Simulation summary

With DFT-r2SCAN, we obtain for Sc₂Hf₅Zr₃C₅N₅ (P2/c) a unit cell volume of 486.8 Å³ and a number of atoms in the cell of 40.

With r2SCAN+rVV10, we obtain for CdAs2O6 (P-31m) a unit cell volume of 98.64 Å³ and a number of atoms in the cell of 9.

Calculations on InGa₄As₂P₃ (R3m) with optB86b-vdW yield a unit cell volume (hexagonal axes) of 679.6 Å³, a number of formula units Z of 3 and a volume per atom of 22.65 Å³.

With DFT-PBEsol, we obtain for ZrNiGe₂Si₂ (F222) a unit cell volume of 368.2 Å³ and a number of atoms in the cell of 24.

With MACE-MPA-0 (machine-learned potential), we obtain for PbRuO3 (Pm-3m) a unit cell volume (5 atoms) of 64.20 Å³.

Calculations on La₂YRh₃C₆ (C2) with DFT-HSE06 yield a unit cell volume of 344.2 Å³ and a number of atoms in the cell of 24.

Calculations on Th2NiC2 (I4/mmm) with DFT-r2SCAN yield a unit cell volume of 174.7 Å³, a number of formula units Z of 2 and a volume per atom of 17.47 Å³.

Calculations on LuCoGe3 (Cmmm) with DFT-PBE yield a unit cell volume (20 atoms) of 355.6 Å³.

Calculations on perovskite KMgF₃ (Pm3̄m) with r2SCAN-L yield a unit cell volume of 62.95 Å³ and a number of atoms in the cell of 5.

With r2SCAN+D3(BJ)-ATM, we obtain for ordered HgSe₀.₂Te₀.₈ (R3m) a unit cell volume (hexagonal axes, 30 atoms) of 1014 Å³.

Calculations on ordered Zr₀.₅Ti₀.₅C (C2/m) with r2SCAN+rVV10 yield a unit cell volume of 186.2 Å³ and a number of atoms in the cell of 16.

Calculations on Li₄WO₅ (I4) with r2SCANh yield a unit cell volume (Z = 2) of 175.4 Å³.

Calculations on YMo₅ (P4/mmm) with DFT-HSE06 yield a unit cell volume (Z = 1) of 102.9 Å³ and a volume per atom of 17.15 Å³.

With DFT-r2SCAN, we obtain for Th₂TiWN₆ (R3) a unit cell volume (hexagonal axes, Z = 3) of 379.8 Å³ and a volume per atom of 12.66 Å³.

With PET-MAD-S 1.6 (machine-learned potential), we obtain for ordered TiVSi₁.₅Ge₀.₅ (Pmm2) a unit cell volume of 113.9 Å³ and a number of atoms in the cell of 8.

With r2SCANh, we obtain for LiCuVO₄ (Imma) a unit cell volume of 282.0 Å³ and a number of atoms in the cell of 28.